Simulation summary

crystal; space group; functional; mean distance d_avg of the 5 nearest atoms from the Sc site [Å]
monoclinic Sc2Ge2O7; C2/c; DFT-r2SCAN; 2.116